## vanadium cobalt silicide VCo2Si3 (R3m)
DFT-r2SCAN results
unit cell volume (hexagonal axes, Z = 3): 231.3 Å³

## silver gold iridium sulfide Ag2AuIrS4 (Pbam)
DFT-r2SCAN results
unit cell volume (Z = 2): 315.4 Å³

## MnPS3 (C2/m)
AM05 results
remark: it relaxed far from the starting structure
cell volume: 620.8 Å³
number of formula units Z: 4

## mercury zinc telluride Hg2ZnTe3 (Imm2)
DFT-PBE results
cell volume V: 410.8 Å³
number of atoms in the cell: 12